Simulation summary

Formula & Theory & Remark & Result \\
\hline
500 °C-grown GaAs + 50% GaSb alloy (anion share 0.06, Cd dopant at 10^18.43 atoms/cm³) & HSE (33% exact exchange) defect energies with PBEsol corrections in mass action & an upper limit & log10 of the compensating charge concentration in cm⁻³ 12 \\
BAs, doped with 10^19 cm⁻³ Be, grown at 900 °C with anion share 0 and 10^−1 bar of hydrogen, annealed at 600 °C & VASP (PBEsol) & an upper limit & log10 of the compensating charge concentration in cm⁻³ 12 \\
MoSe$_{2}$ (dopant: Nb, doping density: 10^20/cm³, growth: 1100 °C at anion share 0.7) & VASP (PBEsol with hybrid band edges) & an upper limit & log10 of the compensating charge concentration in cm⁻³ 12 \\
GaSe (dopant: Ag, doping density: 10^16.55/cm³, growth: 900 °C at anion share 1) & our DFT code (r²SCAN) & - & log10 of the compensating charge concentration in cm⁻³ 16.15; log₁₀ solid solubility (cm⁻³) 17.74; supersaturation Δμ -0.284 eV \\
WS$_{2}$ (dopant: Ta, doping density: 10^20.6/cm³, growth: 1100 °C at anion share 0.6) & VASP (PBEsol with hybrid band edges) & an upper limit & log10 of the compensating charge concentration in cm⁻³ 12 \\
900 °C-grown BAs + 25% BP alloy (anion share 0, Si dopant at 10^17.5 atoms/cm³) & our DFT code (r²SCAN) & an upper limit & log10 of the compensating charge concentration in cm⁻³ 12 \\